Calculated properties

According to WC, the (10-10) surface of SrPt2Ge (P63/mmc) (11.3 Å film) (remark: doubtful: it includes the strain energy of another functional's geometry) has a surface energy of 1.57 J/m2.